crystal  space group  system  theory  remark  result
rhombohedral Mg4Pt2Zn intermetallic  R-3m  -  DFT (r2SCAN)  -  resistivity times mean free path along worst axis 20.4 ×10⁻¹⁶ Ω m²
alpha-quartz GeO2  -  H_{i} defect  hybrid DFT (HSE06)  -  net spin moment (charge +1) 0 μB
triclinic Na4NpO4(OH)3·2H2O  P-1  -  DFT (r2SCAN)  -  bulk over shear modulus 2.31; longitudinal sound speed 4.06 km/s; transverse sound speed 2.13 km/s; mean sound speed 2.38 km/s; Debye temperature 319 K; minimum lattice thermal conductivity 0.94 W/(m K)
β-HgS  -  F_{S} defect  hybrid DFT (HSE06)  -  transition level above valence band (+1/0) 0.39 eV; transition level below conduction band (+1/0) 0.00 eV
Ag3Zn2F8  C2/m  -  DFT (r2SCAN)  has imaginary modes; without LO-TO splitting  top optical phonon 429 cm-1
monoclinic barium sulfide (Ba6S5)  C2/m  -  DFT (PBEsol)  -  volume 34.5 Å³/atom
TaRu5  C2/c  neutral Ta-on-Ru antisite (next to 10 Ru and 2 Ta), 36-atom cell  WC  -  density of states within about 0.4 eV of the Fermi level 0.988 states/eV per atom
orthorhombic platinum antimonide (Pt5Sb)  Cmmm  -  DFT (r2SCAN)  -  shear modulus 33.8 GPa; Young's modulus 96.5 GPa; Poisson ratio 0.43; density 18.8 g/cm³; hydrostatic bulk modulus 226 GPa; universal anisotropy index 2.1
monoclinic potassium mercury neptunium oxide (K2HgNp3O12)  C2/m  -  DFT (r2SCAN)  -  net spin moment (with spin-orbit coupling) 0.95 μB per formula unit
orthorhombic Au1 La1 O1 Te1  Cmme  -  DFT (r2SCAN)  -  volume 23.2 Å³/atom
monoclinic Al1 Cl6 I1  P21  V_{Al} defect  r2SCAN+rVV10 with HSE06 band edges  -  transition level above valence band (+1/0) 0.58 eV; transition level below conduction band (+1/0) 2.84 eV; transition level above valence band (0/-1) 1.30 eV; transition level below conduction band (0/-1) 2.12 eV; transition level above valence band (-1/-2) 2.63 eV; transition level below conduction band (-1/-2) 0.79 eV
C9H10ClN3O5Ru  P-1  -  r2SCAN+rVV10  -  nearest neighbours (N–H) 1.02 Å; nearest neighbours (O–H) 1.03 Å; nearest neighbours (C–H) 1.08 Å; nearest neighbours (C–O) 1.15 Å; nearest neighbours (C–N) 1.29 Å; nearest neighbours (Ru–C) 1.85 Å
Rb4Au3Cd  Pmm2  -  DFT (r2SCAN)  -  states at Fermi level with spin-orbit coupling 0.31 per eV per atom
orthorhombic Ca3Zn2Al9 intermetallic  Immm  -  DFT (r2SCAN)  -  permittivity at 633 nm (ε1) -3.0; permittivity at 633 nm (ε2) 32
orthorhombic CaIrZn3 intermetallic  Cmcm  -  DFT (r2SCAN)  -  resistivity times mean free path along worst axis 17.3 ×10⁻¹⁶ Ω m²
trigonal rubidium silver aluminum bromide (RbAgAl2Br8)  P-3  -  r2SCAN+rVV10  -  field gradient Vzz (Rb) 0.23 ×10²¹ V/m²; field gradient's asymmetry (Rb) 0.00; quadrupole coupling size (Rb) 0.730 MHz; highest NQR line (Rb) 0.365 MHz; field gradient Vzz (Ag) -0.93 ×10²¹ V/m²; field gradient's asymmetry (Ag) 0.00
monoclinic strontium yttrium gold selenide (SrYAuSe3)  P21/m  p-type conduction  r2SCAN with spin–orbit coupling  The undoped crystal's own electrons and holes change the coefficient by 10 μV/K or more up to 10¹⁹ per cm³ at 600 K and up to 10¹⁹ at 900 K, and the second set's often at heavier doping and lower temperature too. Those values, of which some even have their sign reversed, hang on the gap, and on giving electrons and holes the same relaxation time. r2SCAN usually makes a gap too narrow. HSE06 gives these bands a gap of 0.91 eV  Seebeck coefficient at 900 K (doping 1e+18 per cm³) -94 μV/K; Seebeck coefficient at 900 K (doping 1e+19 per cm³) 86 μV/K; Seebeck coefficient at 900 K (doping 1e+20 per cm³) 230 μV/K; Seebeck coefficient at 900 K (doping 1e+21 per cm³) 55 μV/K
triclinic ruthenium oxide (RuO3)  P-1  -  r2SCAN+rVV10  -  energy of formation -0.69 eV/atom
(HfO2)0.837(Al2O3)0.116(La2O3)0.047 glass  -  -  r2SCAN with HSE06's shift  a learned potential made the glass  theoretical Tauc gap 5.581 eV; refractive index at 633 nm 2.019
tetragonal aluminum niobium oxide (AlNbO4)  I41md  [001], [100] shear strain component = +2.25%  HSE06+BSE  -  binding energy of the lowest direct exciton 0.619 eV; refractive index at 589 nm with excitons 2.275
LiFePt6  Fm-3m  -  DFT (r2SCAN)  -  unscreened plasma energy of free electrons 5.95 eV; lowest plasmon 22.57 eV; plasmonic quality −ε1/ε2 at 633 nm 0.53; sunlight absorbed by an opaque piece 28 %; daylight through a 10 nm film 14 %; mean interband ε2 from 800 to 2500 nm 53
Li8Ti4O11  P1  -  hybrid DFT (HSE06)  -  theoretical band gap 1.45 eV
rhombohedral Sr2RhPt3 intermetallic  R-3m  -  DFT (r2SCAN)  -  electrons per atom (filled shells, Rh 4d) 8.6; band centre from the Fermi level (filled shells, Rh 4d) -1.90 eV; electrons per atom (filled shells, Pt 5d) 9.2; band centre from the Fermi level (filled shells, Pt 5d) -3.22 eV
chalcopyrite MgSiN2  -  -  DFT (r2SCAN)  -  rms displacement along one axis at 298 K (Mg) 0.069 Å; rms displacement along one axis at 298 K (Si) 0.052 Å; rms displacement along one axis at 298 K (N) 0.062 Å
Cs2CdCl3F  Immm  -  r2SCAN+rVV10  -  mean electron mass 0.50 m_e
Pc Ag2ZnSiS4(010) on P63/m Si3N4(0001)  -  -  r2SCAN+rVV10  -  work of separation 1.64 J/m²; shortest distance across 1.74 Å; interface dipole 0.09 eV
TiNiSi-type MnCoGe  -  -  DFT (r2SCAN)  -  electrons per atom (filled shells, Ge 4p) 3.3; band centre from the Fermi level (filled shells, Ge 4p) -4.19 eV
monoclinic scandium vanadium oxide (ScVO4)  C2/c  Hf_{Sc} defect, substitution level 1/4  DD-RSH-CAM  -  net spin moment of the cell 1 μB
CuScW2O8  P-1  -  hybrid DFT (HSE06)  -  electronic permittivity 4.85; refractive index 2.20; birefringence 0.251; reflectance below the gap 0.141; electronic polarisability 19.2 Å³ per formula unit
orthorhombic rubidium copper tantalum telluride (RbCu2TaTe4)  Pma2  -  DFT (r2SCAN)  -  net moment 0.00 μB/atom
monoclinic barium plutonium oxide (Ba2PuO6)  C2/m  -  DFT (r2SCAN)  -  net moment 0.22 μB/atom
orthorhombic IrPt5 intermetallic  Cmmm  -  DFT (r2SCAN)  -  absorption of a small sphere in water (400 to 700 nm) 9.6 μm²/μm³; absorption of a small sphere in water (700 to 1350 nm) 1.7 μm²/μm³